First-principles data

With r2SCAN, we obtain for hexagonal LaNi4Ga6 (space group P-6m2) a calculated band gap Eg of 0.0 eV.
Calculations on monoclinic Li4CoNi2CuSn4 (space group P2_1/m) with r2SCAN yield a net spin moment of 0.0 μ_B/atom.
Calculations on orthorhombic SrGdCuTeSe2 (space group Cmcm) with r²SCAN+rVV10 yield an average Bader volume per Sr atom of 20.0 Å³, an average Bader volume per Gd atom of 17.5 Å³, an average Bader volume per Cu atom of 15.1 Å³, an average Bader volume per Te atom of 39.0 Å³ and an average Bader volume per Se atom of 35.0 Å³.
Calculations on Ni on 6H-SiC(0001) with r²SCAN with HSE06 band edges (remark: this method failed its lab check) yield an n-type Schottky barrier of 1.32 eV and a p-type Schottky barrier of 1.59 eV. Experiment gives Ni on SiC (6H) a Schottky barrier for electrons of 1.59 eV ((000-1) face, n-type, C-face, as-deposited contact) and a Schottky barrier for holes of 1.62 eV (300 K, p-type, linear fit in T, I-V).
Calculations on orthorhombic InSn2SbSe5 (space group Cmc2_1) with HSE06 yield a calculated smallest direct band-gap energy Eg,dir of 1.38 eV, a calculated electronic band gap Eg with SOC included of 1.10 eV and a calculated minimum direct band gap with spin-orbit coupling of 1.29 eV.
With r2SCAN, we obtain for a (2 1 1)-oriented A15 V3Ir surface a vacuum work function of 4.3 eV.
Calculations on a P atom occupying a Si lattice site in stetindite (CeSiO4) with r²SCAN with HSE06 band edges (remark: further charges may be stable; Its formation energy is below zero at every Fermi level, so either the crystal takes up this defect in bulk, or a competing phase that would limit it isn't listed) yield a number of unpaired electrons (q = +1) of 0.00 and a number of unpaired electrons (q = 0) of 1.
With PBEsol, we obtain for LiLa2NbO6 (space group P21/c) an atomic volume of 13 Å³ per atom.
Calculations on tetragonal Ca3ZnON2 (space group P4/mmm) with r2SCAN yield an εs of 15.
Calculations on tetragonal Ti10MnSb5 (space group I422) with r2SCAN yield a DOS at EF of 0.73 per eV per atom.
With r2SCAN, we obtain for tetragonal ThTc2Si2 (space group I4/mmm) a shear modulus of 34 GPa and an elastic modulus of 94 GPa.
With a dielectric-dependent hybrid with spin–orbit coupling, we obtain for the junction between β-Al0.75In0.25GaO3 and β-AlGaO3 on a (−201) β-AlGaO3 substrate a conduction band offset ΔEc (positive if lower in β-Al0.75In0.25GaO3) of 0.382 eV, a calculated band gap Eg of β-Al0.75In0.25GaO3 of 5.637 eV and a calculated band gap Eg of β-AlGaO3 of 6.335 eV.
With HSE06, we obtain for orthorhombic In4AlAs2P3 (space group Imm2) an electron effective mass m* of 0.08 m_0.
Calculations on tetragonal Sc3Cu2Ag (space group P4/mmm) with r2SCAN yield an absorptive part of the interband relative permittivity at 3 eV of 8.1 and an absorptive part of the interband relative permittivity at 5 eV of 7.8.
Calculations on LuCuO2 (space group R-3m) (-1% biaxial strain in the (10-10) plane) with HSE06 yield an out-of-plane strain ε⊥ for the (10-10) orientation of 0.792 %.
With r2SCAN, we obtain for monoclinic NiAu2Ga2 (space group P2_1/m) a DOS at EF of 0.35 per eV per atom.